First-principles data

* hexagonal Y2O2S [P-3m1]: AFQMC on the volume (with the RPA's size correction) bulk modulus from auxiliary-field quantum Monte Carlo 129.8 GPa, AFQMC equilibrium volume 16.26 Å³ per atom, relative AFQMC correction to the equilibrium volume -1.1 %
* Y4Ga2O9 [P21/c], interstitial H, in the growth that favours it most: r2SCAN with HSE06 band edges ΔEf(q = +1) with the Fermi energy at the VBM -2.16 eV, ΔEf(q = 0) with the Fermi energy at the VBM 2.23 eV, ΔEf(q = -1) with the Fermi energy at the VBM 4.74 eV
* GaSrF6 [Fm-3m]: DFT (r2SCAN) Curie temperature (Tc) 59 K, molecular-field ordering temperature 131 K, TCW 131 K, magnon bandwidth 567 meV
* AlCuTeSe [Cc], (110) facet, outermost layer Se, subsurface Al, Se and Al, from the bulk band edges: hybrid DFT (HSE06) surface electron affinity (EA) 3.6 eV
* ordered AuIn0.5Al0.5SSe [P1]: DFT (r2SCAN) lowest Γ-point phonon frequency excluding acoustic modes (imaginary reported as negative) 46.11 cm-1
* Mn2CaBaO5 [P4/mmm], 600 K: r2SCAN+U cutoff frequency for 50% of the phonon heat transport 99 cm-1, cutoff frequency for 90% of the phonon heat transport 299 cm-1
* La6Ru2Pd [C2/m]: DFT (r2SCAN) 5d-projected electron count per La site in the occupied bands 2.1, EF-referenced center of mass of the occupied La 5d partial DOS -1.66 eV, 4f-projected electron count per La site in the occupied bands 0.2, EF-referenced center of mass of the occupied La 4f partial DOS -1.86 eV, 4d-projected electron count per Ru site in the occupied bands 7.4, EF-referenced center of mass of the occupied Ru 4d partial DOS -2.16 eV
* Zn3Al3N5 [R3m]: hybrid DFT (HSE06) volume per atom 11 Å³ per atom
* thortveitite-type Zn2P2O7, (010) facet, outermost layer Zn, subsurface 2 O: DFT (r2SCAN) energy of occupied surface states above the valence band maximum 0.11 eV, offset of the empty surface band minimum below the bulk CBM 0.38 eV, mean of the two principal surface stresses (tension positive) 0.8 N/m
* ordered Hf0.5Zr0.5O2 [Pc], complex formed by a substitutional W impurity at the Hf site and a Hf vacancy, alloy with ordered site occupancy: hybrid DFT (HSE06) (remark: W_Hf–v_Hf can rearrange into a lower defect; a level of W_Hf–v_Hf may be missing) net magnetic moment of the defect with charge -2 0 μ_B, net magnetic moment of the defect with charge -3 1 μ_B
* PtFe3Si4 [R3]: LAK (remark: doubtful: it includes the strain energy of another functional's geometry) ΔEf -0.1 eV/atom
* Ni9RuGa2 [P4/mmm]: DFT (r2SCAN) average QTAIM atomic volume of Ni 11.0 Å^3, average QTAIM atomic volume of Ru 14.0 Å^3, average QTAIM atomic volume of Ga 11.1 Å^3
* C14H11F6N2OP [P-1]: r2SCAN+rVV10 energy above the convex hull 190 meV/atom, E_coh 5.09 eV/atom, ρ_calc 1.76 g cm⁻³
* Ga5Pt [I4/mcm]: DFT (r2SCAN) unscreened Drude plasma frequency ħω_p 4.57 eV, unscreened plasma energy (minimum over polarisation directions) 2.90 eV, energy of the lowest-lying plasmon 15.16 eV, solar absorptance of an opaque sample 35 %, light transmittance τv of a 10 nm layer 10 %, hyperbolic bandwidth 0.03 eV
* melt-quenched amorphous SiN1.333, Cl at an interstitial site, arithmetic mean over sites: hybrid DFT (HSE06) (remark: this method missed its lab check in oxides; a learned potential made the glass; only 2 of 6 sites gave a value) Et − EV, vertical transition +1 → 0 3.57 eV, EC − Et, vertical transition +1 → 0 0.56 eV
* AlP3N3HBr4Cl6 [P-1]: r2SCAN+rVV10 3p-projected electron count per Al site in the occupied bands 1.0, VBM-referenced center of mass of the occupied Al 3p partial DOS -2.05 eV, 3p-projected electron count per P site in the occupied bands 1.5, VBM-referenced center of mass of the occupied P 3p partial DOS -6.84 eV, 2p-projected electron count per N site in the occupied bands 4.3, VBM-referenced center of mass of the occupied N 2p partial DOS -4.47 eV
* CaFeNiSi2 [I-4m2], -3% biaxial strain in the (001) plane, other dimensions held: WC D(E) averaged from about 0.2 eV below to about 0.2 eV above EF 0.440 states/eV per atom, strain energy per atom 27.51 meV/atom, half-trace of the in-plane stress tensor (compression negative) -10.57 GPa
* Sc2FeCuO5 [Pmma]: r2SCAN+U net magnetic moment μ 0.0 μ_B/atom
* MoTiCu6Se8 [P-42m]: DFT (r2SCAN) phonon band centre 165 cm-1, Debye temperature from the first moment of the phonon density of states 316 K, max. phononic bandgap width 61 cm-1, energy of zero-point lattice vibrations 30.6 meV/atom, cv at 298 K 0.324 J g⁻¹ K⁻¹
* Bi2Sb4Se3Te6 [Cm], sheet, layer count 2: HSE12s computed minimum vertical band gap 0.806 eV, hole effective mass (harmonic mean over directions) 0.501 mₑ
* ZrGe2O6 [P-31m]: hybrid DFT (HSE06) (remark: doubtful: it includes the strain energy of another functional's geometry) ΔEf -2.4 eV/atom
* CaPdCuGa2 [I-4m2], at 10 GPa: DFT-PBEsol D(E) averaged from about 0.2 eV below to about 0.2 eV above EF 0.478 states/eV per atom
* Ni2VO7P [Cm]: r2SCAN+U average phonon frequency of the Ni atoms 193 cm-1, average phonon frequency of the V atoms 410 cm-1, average phonon frequency of the P atoms 635 cm-1, average phonon frequency of the O atoms 488 cm-1
* Ti2ZrMgN [P4/mmm]: DFT (r2SCAN) Drude plasma energy ħΩ_p 3.06 eV, root-mean-square Fermi velocity 2.95 ×10⁵ m/s, ρ0 × λ 16.5 ×10⁻¹⁶ Ω m², plasma frequency along the direction where it is lowest 2.91 eV, largest principal value of ωp 3.34 eV, figure of merit ρλ along the optimal transport axis 14.6 ×10⁻¹⁶ Ω m²
* NbTiS [P4/nmm]: vdW-DF3-opt2 volume per atom 16 Å³ per atom
* ordered Mg0.5Zn0.5Te [I-42d]: r2SCAN + spin-orbit coupling spin-orbit split-off energy 0.84 eV, energy separation of the spin-split valence bands 0.00 meV, spin-orbit-induced spin splitting in the conduction band 0.00 meV
* bcc Fe: DFT (r2SCAN) net magnetic moment μ 2.6 μ_B/atom [expt.: saturation moment per atom 2.22 μB (bulk)]
* C6Cl2P2S4 [P21/c]: rVV10 volume per atom 20 Å³ per atom
* SrLaZnRuO6 [P21], (011) surface: DFT (r2SCAN) (remark: may be polar) E_surf 1.4 J/m²
* Sn2InLa9 [P4/mmm]: DFT (r2SCAN) (remark: metallic, and in good metals electrons carry most of the heat) bulk-to-shear modulus ratio 1.61, speed of sound (longitudinal) 3.25 km/s, S-wave velocity VS 1.89 km/s, mean sound velocity vm 2.10 km/s, θ_Debye 196 K, glass limit of κ_lat 0.39 W/m-K
* Ru2MoNb3 [Cmmm]: PET-OMAD-S (machine-learned potential) lowest Γ-point phonon frequency excluding acoustic modes (imaginary reported as negative) 123.8 cm-1
* GaY2S [Cmcm]: DFT (r2SCAN) elastic tensor component C44 44.1 GPa, elastic tensor component C55 86.0 GPa, elastic tensor component C66 46.8 GPa